HSE06 run on zinc-blende SiGe (F-43m), C on Si's site next to P on Ge's site, an ordered alloy (remark: C_Si–P_Ge(+1) can rearrange into a lower defect) finished: magnetic moment (q = +1) = 0 μ_B
HSE06 run on hexagonal lanthanum oxide (P-3m1), complex formed by Sr at the La position and Sr at the La position finished: magnetic moment (q = -2) = 0 μ_B
HSE06 run on diamond-cubic Ge (Fd-3m), B on Ge's site next to P on Ge's site finished: magnetic moment (q = 0) = 0 μ_B
HSE06 run on α-alumina (R-3c), Zn at the Al position finished: magnetic moment (q = +1) = 2 μ_B, magnetic moment (q = 0) = 1 μ_B, magnetic moment (q = -1) = 0 μ_B
HSE06 run on monoclinic zirconia (P21/c), complex formed by F at the O position and Sr at the Zr position (remark: the host may rearrange around F_O–Sr_Zr(+2)) finished: magnetic moment (q = +2) = 1 μ_B
HSE06 run on zinc-blende GaAs (F-43m), Be on Ga's site next to Te on As's site finished: magnetic moment (q = 0) = 0 μ_B
HSE06 run on 2H-MoS2 (P63/mmc), S vacancy finished: magnetic moment (q = 0) = 0 μ_B, magnetic moment (q = -1) = 1 μ_B, magnetic moment (q = -2) = 2 μ_B
HSE06 run on β-silicon nitride, complex formed by O at the N position and O at the N position (remark: the host may rearrange around O_N–O_N(-2)) finished: magnetic moment (q = -2) = 0 μ_B
HSE06 run on Si2N2O (Cmc21), vacancy of O next to a vacancy of Si finished: magnetic moment (q = -1) = 1 μ_B, magnetic moment (q = -2) = 0 μ_B
HSE06 run on zinc-blende CdTe (F-43m), In on Cd's site next to interstitial H finished: magnetic moment (q = +2) = 0 μ_B, magnetic moment (q = 0) = 0 μ_B
HSE06 run on quartz-type germanium dioxide, complex formed by F at the O position and Si at the Ge position finished: magnetic moment (q = +1) = 0 μ_B
HSE06 run on alpha-quartz silica, complex formed by a vacant Si site and a H interstitial (remark: v_Si–H_i(-1) may not be converged) finished: magnetic moment (q = -1) = 0 μ_B